compound, space group, method, result
double perovskite BaHoCo₂O₅, "P4/mmm, #123", r²SCAN, cell volume (Z = 1) 111.2 Å³
Ta₁₆SiSe₈, "P4mm, #99", r²SCAN+D4, cell volume (25 atoms) 534.2 Å³; volume per atom 21.37 Å³